DFT results

compound & symmetry & theory & result \\
\hline
Ca3Au3SbPAs & P-6 & MACE-MPA-0 (machine-learned potential) & unit cell volume (9 atoms) 201.2 Å³ \\
AgCuS6 & C2/m & rVV10 & cell volume V 347.0 Å³; number of atoms in the cell 16; volume per atom 21.69 Å³ \\
MgMnNi4Ge2 & Fd-3m & r2SCAN meta-GGA & unit cell volume (Z = 16) 1564 Å³ \\
AuSb & Fm-3m & r2SCAN meta-GGA & unit cell volume 185.4 Å³; number of atoms in the cell 8; volume per atom 23.17 Å³ \\
GaAl2As3 & I-4m2 & PET-MAD-S 1.6 (machine-learned potential) & volume of the conventional unit cell (12 atoms) 274.8 Å³ \\
As2Sb2S3Se3 & R3m & HSE06+D3(BJ) & unit cell volume (hexagonal axes) 668.5 Å³; number of formula units Z 3 \\
Sc2Se & P6_3mc & MACE-MPA-0 (machine-learned potential) & unit cell volume (Z = 2) 136.9 Å³ \\
SiGe5N8 & I-4 & PET-MAD-S 1.6 (machine-learned potential) & conventional cell volume 306.1 Å³; number of formula units Z 2 \\
AgGaTeSe & I2_12_12_1 & r²SCAN+rVV10 & conventional cell volume (Z = 4) 436.2 Å³; volume per atom 27.26 Å³ \\
NiCuAl2 & P4/mmm & EAM (force field) & volume of the conventional unit cell (Z = 1) 54.64 Å³ \\
Co3AgCu2 & P3m1 & EAM (force field) & volume of the unit cell (6 atoms) 75.35 Å³; volume per atom 12.56 Å³ \\
LuWB4 & Cmmm & HSE06 hybrid DFT & unit cell volume 246.0 Å³; number of atoms in the cell 24 \\
Sc3Ni2Hg & P4/mmm & MS1 & unit cell volume (Z = 1) 105.5 Å³ \\
rock-salt SnS & Fm-3m & CHGNet 0.3.0 (machine-learned potential) & unit-cell volume 200.4 Å³; number of formula units Z 4 \\
TiTaFeCo & F-43m & DFT (PBEsol) & volume of the unit cell 212.9 Å³; number of atoms in the cell 16 \\
RbNa5P2 & P3m1 & DFT (PBEsol) & unit-cell volume 212.4 Å³; number of atoms in the cell 8 \\
hexagonal ZnTiO3 & - & DFT (PBEsol) & volume of the unit cell (hexagonal axes) 306.6 Å³; number of atoms in the cell 30; volume per atom 10.22 Å³ \\
YSc2InN4 & R3m & DFT (PBE) & cell volume (hexagonal axes) 303.7 Å³; number of formula units Z 3; volume per atom 12.66 Å³ \\
ordered Cd0.875Mg0.125Se & P3m1 & PET-OMat-S (machine-learned potential) & unit cell volume (16 atoms) 472.4 Å³; volume per atom 29.53 Å³ \\
Fe4IrGa & P4/mmm & r2SCAN meta-GGA & cell volume V 75.48 Å³; number of formula units Z 1 \\
FeCo9Ni2 & P3m1 & DFT (PBEsol) & volume of the conventional unit cell (Z = 1) 125.4 Å³ \\
CaSb2ZrO6 & R3 & DFT (PBEsol) & unit cell volume (hexagonal axes) 476.5 Å³; number of atoms in the cell 30 \\
PbTiSe3 & P-1 & r2SCAN meta-GGA & unit cell volume (Z = 2) 259.3 Å³ \\
ordered Cd0.5Hg0.5S & Cm & DFT (PBEsol) & cell volume 200.3 Å³; number of atoms in the cell 8 \\